Calculated properties

monoclinic CsFeI<sub>2</sub>Br [C2/m], 120° magnetic spiral by DFT (r2SCAN) => total magnetic moment per atom 0.00 Bohr magnetons per atom
I-42d AgGaS2(101) on F-43m GaAs(110) by r2SCAN+rVV10 => W<sub>sep</sub> 0.658 J m⁻², closest atomic contact across the interface 2.28 Å, interfacial dipole 0.494 eV